Calculations on ScIn2AlN4 [P3m1] with r2SCAN yield a conventional cell volume (8 atoms) of 112.2 Å³ and a volume per atom of 14.03 Å³.